{"formula": "YPdSb", "sg": "Pnma", "case": "(100) surface", "xc": "r2SCAN+rVV10", "E_vac − E_F [eV]": 2.4}
{"formula": "HfZrS2Te2", "case": "sheet", "xc": "DFT-LDA", "E_vac − E_F [eV]": 5.2}
{"formula": "(10-11) TiMoN2 surface", "sg": "P63/mmc", "xc": "r²SCAN", "E_vac − E_F [eV]": 3.9}
{"formula": "(10-10) CoNi2Zn surface", "sg": "R-3m", "case": "t_film = 5.1 Å", "xc": "GGA-PBEsol", "E_vac − E_F [eV]": 4.7}
{"formula": "MgPd2Ag", "sg": "I4/mmm", "case": "(100) surface", "xc": "GGA-PBEsol", "E_vac − E_F [eV]": 4.5}
{"formula": "SrRhZnIn", "sg": "R3m", "case": "(11-20) surface, 6.6 Å film", "xc": "GGA-PBEsol", "E_vac − E_F [eV]": 3.5}
{"formula": "MgZrNi2", "sg": "Fm-3m", "case": "(110) surface, 8.7 Å film", "xc": "DFT-LDA", "E_vac − E_F [eV]": 4.1}
{"formula": "Ru2Rh2NiAl5", "case": "(110) film, thickness ≈ 8 Å", "xc": "r²SCAN", "E_vac − E_F [eV]": 4.8}
{"formula": "(110) AuCuSi surface", "sg": "F-43m", "case": "t_film = 6.1 Å", "xc": "r2SCAN+rVV10+SOC", "E_vac − E_F [eV]": 4.8}
{"formula": "ScPt2In", "case": "(110) film, approximately 7 Å thick, with Al on the outermost In sites", "xc": "GGA-PBEsol", "remark": "doubtful", "E_vac − E_F [eV]": 4.4}
{"formula": "TaSi2", "sg": "I4/mmm", "case": "(105) surface", "xc": "r²SCAN", "E_vac − E_F [eV]": 4.3, "experiment": "TaSi2 (P6222): work function = 4.71 eV (298 K)"}
{"formula": "Nb2W3Mo2", "sg": "R-3m", "case": "(0001) surface, ending in Nb over Mo", "xc": "r²SCAN", "E_vac − E_F [eV]": 3.5}
{"formula": "NiAl3", "sg": "Pnma", "case": "(121) surface, no spin", "xc": "r²SCAN", "E_vac − E_F [eV]": 4.2}
{"formula": "(101) niobium triselenide surface", "sg": "P21/m", "xc": "r2SCAN+rVV10", "E_vac − E_F [eV]": 4.8}
{"formula": "(001) Sr8Fe3N8 surface", "sg": "C2/m", "case": "outermost layer N, subsurface Sr", "xc": "r²SCAN", "E_vac − E_F [eV]": 2.5}
{"formula": "Ag3Cu", "case": "(110) film, film thickness ~8 Å, {100}-oriented with respect to the parent cubic axes, Zn in place of the outermost Ag", "xc": "HSE12s", "remark": "doubtful", "E_vac − E_F [eV]": 4.1}
{"formula": "(103) Ti2Bi surface", "sg": "I4/mmm", "case": "outermost layer half a plane of Ti, subsurface Ti and Bi", "xc": "r²SCAN", "E_vac − E_F [eV]": 3.5}
{"formula": "(001) zirconium monogermanide surface", "sg": "Pnma", "case": "t_film = 13.4 Å", "xc": "HSEsol", "E_vac − E_F [eV]": 3.8}
{"formula": "(110) CaNiPt surface", "sg": "Imma", "case": "outermost layer NiPt, subsurface Ca", "xc": "r²SCAN", "E_vac − E_F [eV]": 4.2}
{"formula": "(111) Nb6SbTe surface", "sg": "Pm-3", "case": "outermost layer Sb, subsurface 3 Nb", "xc": "r²SCAN", "E_vac − E_F [eV]": 4.0}
{"formula": "CsCl-type RhIn", "sg": "Pm-3m", "case": "(110) surface", "xc": "r²SCAN", "E_vac − E_F [eV]": 4.7}
{"formula": "(105) Y2BC2 surface", "sg": "I4/mmm", "xc": "GGA-PBEsol", "E_vac − E_F [eV]": 2.9}
{"formula": "(100) NdNiC2 surface", "sg": "Amm2", "case": "outermost layer Nd, subsurface NiC2", "xc": "r²SCAN", "E_vac − E_F [eV]": 3.5}
{"formula": "(101) ordered Mg0.5Zn0.5Ir2Ga surface", "sg": "P4/mmm", "case": "outermost layer MgZn, subsurface 2 Ir", "xc": "r²SCAN", "E_vac − E_F [eV]": 3.8}
{"formula": "(110) HoCu4In surface", "sg": "F-43m", "case": "outermost layer half a plane of Cu, subsurface HoCu2In", "xc": "r²SCAN", "E_vac − E_F [eV]": 4.2}
{"formula": "(110) ordered Hf0.5Zr0.5Si surface", "sg": "Amm2", "xc": "r²SCAN", "E_vac − E_F [eV]": 4.2}
{"formula": "(110) ZrWMo surface", "sg": "Imma", "case": "outermost layer half a plane of WMo, subsurface Zr", "xc": "r²SCAN", "E_vac − E_F [eV]": 3.8}
{"formula": "(001) Ta2Mn surface", "sg": "I4/mmm", "case": "t_film = 19.3 Å", "xc": "r2SCAN+rVV10", "E_vac − E_F [eV]": 4.5}
{"formula": "(211) B2 iron rhodium surface", "sg": "Pm-3m", "xc": "r²SCAN", "E_vac − E_F [eV]": 4.3}
{"formula": "(102) ThIrSb3 surface", "sg": "Pbcm", "xc": "r²SCAN", "E_vac − E_F [eV]": 4.3}
{"formula": "CaCo2Ge2", "sg": "I4/mmm", "case": "(101) surface, ending in half a plane of Ca over Co", "xc": "r²SCAN", "E_vac − E_F [eV]": 3.2}
{"formula": "(011) Mo2Ir3B5 surface", "sg": "Imm2", "case": "outermost layer Ir, subsurface B, B, Ir and B", "xc": "r²SCAN", "E_vac − E_F [eV]": 5.3}